compound & symmetry & theory & calculated band gap [eV] \\
\hline
LiBiS2 & R-3m & HSE06 with spin-orbit coupling & 1.2 \\
B2Br3I3 & Pm & HSE06+D3 & 4.0 \\